Calculated properties

1. Nb6VPd [I4/mmm], (100) surface, 9.1 Å film: HSE06 work function Φ 4.36 eV
2. Sr2RuIrO6 [R-3], (11-20) surface, ending in 2 O over O: r2SCAN work function Φ 4.84 eV